B₆P [R3̄m]; r2SCAN; volume of the unit cell (hexagonal axes, 42 atoms): 365.8 Å³
CoHfTe [F-43m]; r2SCAN; volume of the unit cell (12 atoms): 221.9 Å³; volume per atom: 18.49 Å³
SrAu2GeTe4 [I222]; LDA; volume of the unit cell (16 atoms): 458.5 Å³; volume per atom: 28.66 Å³
Ag₂AlBO₄ [P2₁/c]; r2SCAN; volume of the unit cell (Z = 8): 731.5 Å³
RhP₂ [Pnnm]; r2SCAN; volume of the unit cell: 91.50 Å³; number of formula units Z: 2; volume per atom: 15.25 Å³
ErRh₂B₂C [I4/mmm]; PBEsol; volume of the unit cell (Z = 2): 143.0 Å³; volume per atom: 11.92 Å³
Ga₄NAs₃ [Pmm2]; r2SCAN; volume of the unit cell (Z = 1): 155.6 Å³; volume per atom: 19.45 Å³
Zn₆SeSTe₄ [C222]; Stillinger-Weber (force field); volume of the unit cell (24 atoms): 623.6 Å³
Ga₆PAs₄Sb [Pmm2]; GFN1-xTB (tight binding); volume of the unit cell: 294.8 Å³; number of formula units Z: 1
CdPbSe₂ [C2/m]; r2SCAN; volume of the unit cell: 628.5 Å³; number of atoms in the cell: 24; volume per atom: 26.19 Å³
CuAg₃Si₂Se₆ [P1]; LDA; volume of the unit cell (12 atoms): 269.6 Å³; volume per atom: 22.47 Å³
Mg₂Cd₂SeTe₃ [Pm]; PET-MAD-S 1.6 (machine-learned potential); volume of the unit cell (8 atoms): 261.1 Å³
delafossite PtCoO₂; SevenNet-l3i5 (machine-learned potential); volume of the unit cell (hexagonal axes): 126.7 Å³; number of formula units Z: 3; volume per atom: 10.56 Å³
Hg₂SiTe₄ [I4̄2m]; r2SCAN+rVV10; volume of the unit cell (14 atoms): 469.6 Å³
ZnAl₂S₄ [I4̄]; r2SCAN; volume of the unit cell: 291.6 Å³; number of formula units Z: 2
Ga3NP2 [Imm2]; PBEsol; volume of the unit cell: 201.2 Å³; number of atoms in the cell: 12; volume per atom: 16.77 Å³